Simulation summary

When AgH5O9S2 in P21/c is calculated with r²SCAN+rVV10 shifted to the HSE06 gap, the refractive index at 589 nm (at 27° from a) is 1.57, the refractive index at 589 nm (along b) is 1.61 and the refractive index at 589 nm (at 42° from c) is 1.64. When Al6MoNb in P4/mmm is calculated with DFT-r2SCAN, the density is 4.74 g/cm³, the energy above competing phases is 21 meV/atom, the cohesive energy is 4.60 eV/atom and the states at Fermi level is 0.14 per eV per atom. We ran DFT-HSE06 on NiTaTe2 in P3m1 and found that its sizes of the largest moments within atomic spheres (Ta) is 0.40 μB. When CaPd3Al2 in P6/mmm is calculated with SevenNet-0 (machine-learned potential), the bulk modulus is 104 GPa. When In4N5Y in I-4m2 is calculated with PET-MAD-S 1.6 (machine-learned potential), the lowest optical phonon at the zone centre (negative if imaginary) is 73.59 cm⁻¹. When AgBiCl6Cs2 double perovskite in Fm-3m is calculated with DFT-HSE06, the calculated least direct gap is 3.83 eV, the calculated band gap with spin-orbit coupling is 2.27 eV and the calculated least direct gap with spin-orbit coupling is 2.76 eV. Experimentally, it has a band gap of 2.77 eV (double perovskite). When AtCaCl in C2/m is calculated with r²SCAN with spin–orbit coupling, the valence spin splitting is 0.00 meV, the valence spin splitting coefficient α is 0.00 eV Å, the conduction spin splitting is 0.00 meV and the conduction spin splitting coefficient α is 0.00 eV Å. When AlCu2GaTe4 in Pc (2 + 2 superlattice) is calculated with DFT-HSE06, the electron effective mass is 0.14 electron masses. When C8H8CaO8 in P-1 is calculated with r²SCAN+rVV10 shifted to the HSE06 gap, the onset of direct absorption at 1 per μm is 3.22 eV, the calculated onset above band gap is 0.04 eV, the onset of direct absorption at 10 per μm is 3.39 eV, the direct absorption at 589 nm is 0.00 per μm and the efficiency of an ideal solar cell 0.5 μm thick by direct absorption is 2.7 %. When Pd4PtTi in Cmmm is calculated with DFT-r2SCAN, the resistivity times mean free path along worst axis is 14.8 ×10⁻¹⁶ Ω m². We ran r²SCAN+rVV10 on C16H12CdN6S4 in P21/c and found that its bulk over shear modulus is 2.35, its longitudinal sound speed is 3.61 km/s, its transverse sound speed is 1.88 km/s, its mean sound speed is 2.11 km/s, its Debye temperature is 271 K and its minimum lattice thermal conductivity is 0.77 W/(m K). We ran DFT-HSE06 on Cu4YZn2 in I4/mmm (remark: without LO-TO splitting) and found that its highest zone-center phonon is 257 cm⁻¹. We ran HSE06 with spin–orbit coupling on holes in CaTiGeO5 in C2/c and found that its Seebeck coefficient at 600 K (doping 1e+18 per cm³) is 808 μV/K, its Seebeck coefficient at 600 K (doping 1e+19 per cm³) is 610 μV/K, its Seebeck coefficient at 600 K (doping 1e+20 per cm³) is 412 μV/K and its Seebeck coefficient at 600 K (doping 1e+21 per cm³) is 215 μV/K. We ran DFT-r2SCAN on CO3Zr8 in C2/m and found that its interband ε2 (0.5 eV) is 39, its interband ε2 (0.75 eV) is 28, its interband ε2 (1 eV) is 27, its interband ε2 (1.25 eV) is 25, its interband ε2 (1.5 eV) is 22 and its interband ε2 (2 eV) is 17. We ran DFT-r2SCAN on the (001) surface of Zr6GaC4 in Cmcm (ending in Zr over C and, on the other side, ending in ZrGa over Zr) and found that its mean surface energy is 1.87 J/m² and its mean tensile surface stress averaged over directions is 2.5 N/m. When Cu3SnSe3S in Cm is calculated with DFT-r2SCAN, the unscreened plasma energy of free electrons is 2.92 eV, the lowest plasmon is 16.69 eV, the sunlight absorbed by an opaque piece is 69 %, the daylight through a 10 nm film is 63 %, the width of hyperbolic range is 0.00 eV and the mean interband ε2 from 800 to 2500 nm is 6.5.